Simulation summary

Task: estimate the DFT-PBEsol result for AgCu2PS4 (Pmn21, No. 31).
Answer: ΔHf -0.3 eV atom⁻¹

Q: What does r2SCAN+rVV10 give for α-SrBr2 (001) grown on SiO2 (001) (P41212)?
A: The smallest cross-interface atomic separation is 2.23 Å.

Q: What does r2SCAN+rVV10 give for YAgSb (F-43m, No. 216)?
A: The shear elastic modulus is 14 GPa and the elastic modulus is 38 GPa.

Task: estimate the DFT-r2SCAN result for Ca6Al2NF (Fm-3m, No. 225).
Answer: unscreened plasma energy of the conduction electrons 3.57 eV, energy of the lowest plasmon mode 1.19 eV, optical transparency window width ΔE above the plasmon 0.00 eV, total solar absorptance of an opaque surface 60 %, daylight transmittance of a 10 nm film 46 % and average interband ε₂ between 800 and 2500 nm 1.6

Task: estimate the vdW-DF2 result for Ca2CoAlO6 (C2/m) (on the lattice of Ca2IrAlO6).
Answer: DOS within ~0.2 eV of EF 0.515 states/eV per atom, spin polarisation in the vicinity of the Fermi level -98.28 % and largest atomic spin magnetic moment 1.090 μ_B

Q: What does r2SCAN+rVV10 give for CdGa2Br6 (C2/c, No. 15)?
A: The Bader partial charge averaged over Cd sites is 1.05 e, the Bader partial charge averaged over Ga sites is 0.97 e and the Bader partial charge averaged over Br sites is -0.50 e.

Task: estimate the DFT-r2SCAN result for Zr2Co3Ge (P63/mmc).
Answer: fractional change in magnetic moment per fractional change in volume 18.0 and bulk modulus B 143 GPa

Q: What does r2SCAN+rVV10 give for non-crystalline Sb45Ge25Te16Se14 (remark: a learned potential made the glass)?
A: The phonon heat capacity Cv(500 K) in the harmonic approximation is 0.236 kJ/(kg K) and the phonon heat capacity Cv(600 K) in the harmonic approximation is 0.237 kJ/(kg K).

Task: estimate the DFT-r2SCAN result for AgMn3Sn2S8 (R3m, No. 160).
Answer: N(EF) with SOC 0.37 per eV per atom

Q: What does DFT-HSE06 give for YBr3 (R-3, No. 148)?
A: The computed bandgap in the monolayer limit is 5.32 eV.

Task: estimate the DFT-HSE06 result for TiNiCu2 (P21/m, No. 11) (biaxial ε∥ = +0.5%, (001) plane).
Answer: computed band-gap energy 0.0 eV

Q: What does DFT-r2SCAN give for FeSc7Cl12 (R-3, No. 148)?
A: The total magnetic moment per atom is 0.0 Bohr magnetons per atom.